Computed values

Within r2SCAN+U, SrFe(AsO$_4$)$_2$ (No. 12) is found to have an elastic tensor component C$_{44}$ of -2.4 GPa, an elastic tensor component C$_{55}$ of 50.0 GPa, an elastic tensor component C$_{66}$ of 7.6 GPa, an elastic tensor component C$_{15}$ of -18.7 GPa, an elastic tensor component C$_{25}$ of -17.1 GPa and an elastic tensor component C$_{35}$ of -15.7 GPa.

Within r²SCAN, Rh5GaAl2 (Pbam) is found to have an ε$_2$^inter(0.5 eV) of 88, an ε$_2$^inter(0.75 eV) of 70, an ε$_2$^inter(1 eV) of 49, an ε$_2$^inter(1.25 eV) of 37, an ε$_2$^inter(1.5 eV) of 36 and an ε$_2$^inter(2 eV) of 25.

InAs0.6875P0.3125/In0.875Al0.125As on InAs0.6875P0.3125(001) was studied in HSE06 + spin-orbit coupling, where its ΔE$_c$ (second layer relative to the first layer) equals 0.023 eV, its ΔE$_v$ (first layer relative to the second layer) equals -0.057 eV, its theoretical energy gap of the first layer equals 0.605 eV and its theoretical energy gap of the second layer equals 0.570 eV.

Within r²SCAN, rhombohedral TbCo₁₂B₆ (R-3m) is found to have a rigidity modulus of 119 GPa, a Young's modulus of 301 GPa, a Poisson's ratio of 0.27, a density ρ of 8.34 g/cm^3, a K of 218 GPa and an A^U of 0.23.

MnV$_3$Sb$_2$(PO$_4$)$_6$ (No. 1) was studied in r2SCAN+U, where its magnitude of the Mn spin magnetic moment with spin-orbit coupling equals 4.10 μ_B and its net spin magnetisation including spin-orbit coupling equals 10.00 μB per formula unit.

Within Boltzmann equation in r2SCAN+rVV10, CdZnSn$_2$As$_4$ (No. 82) is found to have a lattice thermal conductivity anisotropy ratio κ$_{max}$/κ$_{min}$ at 300 K (BTE, r2SCAN) of 1.00, a 300 K lattice thermal conductivity (LTC) in the lowest-κ direction from r2SCAN Boltzmann transport calculations of 10.16 W/(m K), a mean fractional phonon linewidth ⟨Γ/ω⟩ at T = 300 K from vdW-corrected r²SCAN of 1.3 % and an isotropic average of the lattice thermal conductivity tensor at 300 K (Boltzmann transport, r2SCAN meta-GGA) of 10.16 W/(m K).

Within r2SCAN+U, FeTi$_2$(PO$_4$)$_3$ (No. 167) (remark: the magnetic order is undecided) is found to have a net magnetization of 0.28 μB per atom.

A vacant Zn site ($\mathrm{Vac_{Zn}}$) in ZnGeAsP (No. 9) was studied in HSE06, where its transition level ε(2+/0) measured from the VBM equals 0.16 eV, its transition level ε(2+/0) measured down from the CBM equals 1.44 eV, its transition level ε(0/2-) measured from the VBM equals 0.31 eV and its transition level ε(0/2-) measured down from the CBM equals 1.30 eV.

Within r2SCAN+rVV10, Zr$_2$S$_3$Te (No. 156) (+1% biaxial strain in the (0001) plane) is found to have a relative change in the (0001) interplanar spacing of -0.542 %.

SnSe$_2$/MoSi$_2$N$_4$ bilayer was studied in r2SCAN+rVV10 with HSE06 band edges, where its ΔE$_c$ (top layer relative to the bottom layer) equals -1.45 eV.

Within r2SCAN+rVV10, P6$_4$22 TaSi$_2$(10$\bar{1}$0) grown on Cmce BaB$_2$Se$_6$(001) (remark: this method failed a lab check: work of separation) is found to have a work of separation per unit area of 1.54 J/m².

Within the study of doping limits (r2SCAN, against HSE06's band edges), AgZnGaTe$_3$ (No. 8) is found to have an n-type Fermi-level pinning position below the conduction band edge of 0.328 eV and a p-type doping limit relative to the valence band maximum of -0.21 eV.

A substitutionally disordered alloy of (Ni$_{0.25}$Co$_{0.75}$)$_2$GeO$_4$ (No. 227) was studied in r2SCAN+U, where its mean atomic volume equals 10.2 Å3/atom.

Ba8SbP4 (C2/m) was studied in r2SCAN+rVV10, where its Bader partial charge averaged over Ba sites equals 1.21 e, its Bader partial charge averaged over Sb sites equals -2.04 e and its Bader partial charge averaged over P sites equals -1.92 e.

Rb2AgHg2Cl8 (C2/m) was studied in r2SCAN+rVV10 shifted to the HSE06 gap, where its theoretical optical absorption onset relative to E$_g$ equals 0.01 eV, its photon energy hν at the 10 per micron onset of direct absorption equals 1.68 eV, its 589 nm absorption coefficient due to k-conserving transitions equals 0.00 per μm and its ideal solar cell efficiency for a 0.5 μm thick absorber with direct absorption only equals 10.8 %.

Within r2SCAN+rVV10, RbSrHgCl$_5$ (No. 15) is found to have an absolute value of the nuclear quadrupole coupling constant of strontium of 45.8 MHz and a maximum strontium nuclear quadrupole resonance (NQR) frequency of 7.64 MHz.

Zr$_{10}$MnSb$_5$ (No. 97) was studied in r²SCAN, where its theoretical VBM–CBM gap equals 0.00 eV.

Sc$_5$Fe (No. 12) was studied in r²SCAN, where its fractional change in magnetic moment per fractional change in volume equals 1.72 and its K equals 59.1 GPa.

ZrV4Hf (F-43m) (on the lattice of ZrV4W) was studied in PBEsol, where its lowest zone-center optical phonon frequency (negative if imaginary) equals 148.8 cm^-1.

Li$_2$YScSe$_2$S$_2$ (No. 166) was studied in r²SCAN, where its net magnetization equals 0.00 μB per atom.

Within PBEsol, MAX-phase niobium gallium carbide is found to have a mean atomic volume of 14.2 Å3/atom.

Within r2SCAN with HSE06 band edges, crystalline CrRu deposited on a-ZrO$_2$, interfacial oxygen 4.5 nm⁻² (remark: a learned potential made the glass; doubtful) is found to have a p-type Schottky barrier height of 3.48 eV.

BaMg$_2$P$_2$O$_8$ (No. 147) (-1% biaxial strain in the (0001) plane) was studied in PBEsol, where its m$_e$* equals 0.50 m_e.

Ag$_2$ICl$_2$ (No. 71) was studied in r2SCAN+rVV10, where its ε$_2$^inter(0.5 eV) equals 1.0, its ε$_2$^inter(0.75 eV) equals 2.1, its ε$_2$^inter(1 eV) equals 5.4, its ε$_2$^inter(1.25 eV) equals 8.4, its ε$_2$^inter(1.5 eV) equals 11 and its ε$_2$^inter(2 eV) equals 1.1.